Simulation summary

* Sr2CdO3 (Immm), (001) surface, 10.4 Å thick: r2SCAN meta-GGA surface energy per unit area 1.19 J m⁻²
* Cd2GeSiAs4 (I-4), Ge_Cd, crystallographic site 2a located at 0, 0, 0: r2SCAN+rVV10 with HSE06 band edges number of singly occupied orbitals in the +2 charge state 0.00, number of singly occupied orbitals in the +1 charge state 1, number of singly occupied orbitals in the 0 charge state 0.00
* RbK2Cu2Cl7 (I4/mmm): HSE06 hybrid DFT calculated band-gap energy 0.23 eV
* YbAlPO (Pmc21): r2SCAN meta-GGA electric field gradient (EFG) V_zz at aluminum nuclei 1.74 ×10²¹ V/m², Al-site field-gradient asymmetry parameter 0.38, magnitude of C_Q(Al) 6.15 MHz, highest Al NQR frequency 1.80 MHz, electric field gradient (EFG) V_zz at phosphorus nuclei 3.97 ×10²¹ V/m², P-site field-gradient asymmetry parameter 0.97
* Ca6As3O (Cmc21): r2SCAN+rVV10 minimum Ca–O interatomic distance 2.21 Å, minimum Ca–As interatomic distance 2.88 Å
* CaBi2O4 (Imma): r2SCAN with spin–orbit coupling ratio of a-axis electrical conductivity to relaxation time at 900 K without doping 0.0011 ×10¹⁸ per Ω m s, undoped electrical conductivity over relaxation time along the b axis at 900 K 0.0012 ×10¹⁸ per Ω m s, σ_c/τ (undoped, 900 K) 0.00067 ×10¹⁸ per Ω m s
* TiSi on GaAs(001): r2SCAN with HSE06 band edges (remark: this method failed a lab check: a barrier's change between two contacts on one III–V crystal; this method failed a lab check: a barrier's change between two nitrides or other such compounds on Si or Ge) electron injection barrier 0.62 eV, hole injection barrier 0.61 eV
* Sc3InS6 (R3), hole carriers: r2SCAN with spin–orbit coupling (PF/τ)_max (300 K, abs(S) ≥ 100 μV/K) 8.6 ×10¹⁰ W/(m K² s)
* SrPdPt2Si2 (P-3m1): r2SCAN meta-GGA imaginary part of the interband dielectric function at 3 eV 8.9, imaginary part of the interband dielectric function at 5 eV 6.4
* ZrTi2Pd3 (P4/mmm): r2SCAN meta-GGA density of states at the Fermi level 0.83 per eV per atom
* Y3NiIr (C2/m): r2SCAN meta-GGA B_0 74 GPa
* TiRh3Zn2 (Cmmm): r2SCAN meta-GGA stiffness matrix element C11 336 GPa, stiffness matrix element C12 121 GPa, stiffness matrix element C13 159 GPa, stiffness matrix element C22 337 GPa, stiffness matrix element C23 156 GPa, stiffness matrix element C33 292 GPa